[DFT (r2SCAN)] Nb5Co (010) surface [Cmmm] (remark: on the NbCo side of (010), O nearest to Nb, H to Co): r2SCAN activation energy for dissociation of adsorbed H2O = 0.20 eV